[hybrid DFT (HSE06)] tetragonal Mg2SnSiAs4 in #82, Sn-on-Mg antisite, 2a site at (0, 0, 0): charge-state transition level (1+/2+) referenced to the VBM = 1.33 eV, charge-state transition level (1+/2+) under the CBM = 0.56 eV, charge-state transition level (0/1+) referenced to the VBM = 1.40 eV, charge-state transition level (0/1+) under the CBM = 0.49 eV
[DFT (r2SCAN)] orthorhombic LiCaSb in #62, 600 K: median mean free path of heat-carrying phonons = 15 nm, median v_g (heat carriers) = 2.4 km/s, median lifetime of heat-carrying phonons = 6.0 ps
[PET-OMat-S (machine-learned potential)] orthorhombic CsLi2Sb in #59 (remark: without LO-TO splitting): highest Γ-point phonon frequency = 381 cm-1
[DFT (r2SCAN)] tetragonal CsK2PdF5 in #127: position of the strongest infrared absorption band = 541 cm-1, integrated intensity of the strongest infrared absorption band = 309 km/mol, IR intensity summed over all modes = 1316 km/mol, maximum polar LO phonon wavenumber = 570 cm-1
[MACE-MPA-0 (machine-learned potential)] tetragonal Ba4La2AlInO2 in #139: volume per atom = 30.3 Å³/atom
[DFT (r2SCAN)] monoclinic Pr2(I2O6)(IO3)4 in #14: volume per atom = 15.7 Å³/atom
[HSE06+D3] monoclinic ScSb3Se4TeS in #6, at 3 GPa: theoretical VBM–CBM gap = 0.46 eV
[DFT (r2SCAN)] cubic TaNbWRu in #216: absorptive part of the interband relative permittivity at 0.5 eV = 26, absorptive part of the interband relative permittivity at 0.75 eV = 50, absorptive part of the interband relative permittivity at 1 eV = 51, absorptive part of the interband relative permittivity at 1.25 eV = 49, absorptive part of the interband relative permittivity at 1.5 eV = 49, absorptive part of the interband relative permittivity at 2 eV = 45